First-principles data

Task: estimate the r2SCAN meta-GGA result for InTe (I4/mcm, #140).
Answer: cell volume 532.4 Å³ and number of atoms in the cell 16

Task: estimate the DFT (PBEsol) result for W3Te (Pm-3n).
Answer: cell volume (Z = 2) 134.2 Å³